| crystal | space group | theory | remark | result |
|---|---|---|---|---|
| Zn2SeS | P63mc | r2SCAN | - | net moment per formula unit 0.00 μB |
| Tutton salt Tl2Cu(SeO4)2·6H2O | - | r2SCAN | - | magnetic moment per formula unit 1.00 μB |
| Cu2Pd3Co | P4/mmm | r2SCAN | - | net magnetisation per formula unit 0.00 Bohr magnetons |
| Au3Pt2Y | P6/mmm | r2SCAN | - | magnetic moment 0.00 μB per formula unit |
| NbBiO4 | Cc | r2SCAN+rVV10 | - | magnetic moment 0.00 μB per formula unit |
| Sn2Pd6Sb | P-62m | r2SCAN | - | net magnetic moment 0.00 μB per formula unit |
| Mn2CuK2HS4 | C2/m | r2SCAN | - | magnetic moment 0.00 μB per formula unit |
| Li2Eu2BiSb | P21/m | r2SCAN | - | magnetic moment 14.00 μB per formula unit |
| Pd2Te3S | P-3m1 | r2SCAN+rVV10 | - | magnetic moment per formula unit 0.00 μB |
| MoO2Br2 | Cc | r2SCAN+D4 | - | total magnetic moment per formula unit 0.00 μB |
| LiPN2 | I-42d | r2SCAN | - | magnetic moment per formula unit 0.00 μB |
| MoNb3TmS8 | P63/mmc | r2SCAN | 4f moments left out | total spin moment 0.00 μB per formula unit |
| HfV3N4 | Cmmm | PBEsol | another spin order may be lower | magnetic moment 1.16 μB per formula unit |
| Sn9CuIrK4 | P4/nmm | r2SCAN+rVV10 | - | total spin moment 0.00 μB per formula unit |
| KLiN6 | C2 | r2SCAN | - | total spin moment 0.00 μB/formula unit |
| CuLi6F12 | R-3 | r2SCAN | - | net magnetic moment 1.00 μB/formula unit |
| In2Ag2Te3S | C2 | r2SCAN+rVV10 | - | net magnetic moment 0.00 μB/formula unit |
| AlCrV3 | C2/m | r2SCAN | - | total magnetic moment per formula unit 0.00 μB |
| In2AgZrTh4 | I4/mcm | r2SCAN | - | total spin moment per formula unit 0.00 μB |
| InLa4I5 | C2/m | optB86b-vdW | - | net moment 0.00 μB/formula unit |
| CdLa2VO6 | R-3 | M06-SX | another spin order may be lower | magnetic moment 1.0 μB/formula unit |
| Zn2CuSr3Si3 | Cmcm | LDA | - | net moment 0.00 μB/formula unit |
| KCN | R-3m | r2SCAN | - | magnetic moment 0.00 μB per formula unit |
| TiNaK2F6 | Immm | r2SCAN+U | the magnetic order is undecided | total magnetic moment per formula unit 1.0 μB |